DFT results

compound  space group  case  method  result
LiNbO3-type MgTiO3  -  H at an interstitial site (H(i)), growth conditions giving the lowest defect formation energy  r2SCAN with HSE06 band edges  ΔHf (EF = E_VBM + Eg/2) 0.39 eV
LiMnPaSe4  Imma  -  r2SCAN+rVV10  first-neighbor distance r(Li–Se) 2.56 Å; first-neighbor distance r(Mn–Se) 2.68 Å; first-neighbor distance r(Pa–Se) 2.72 Å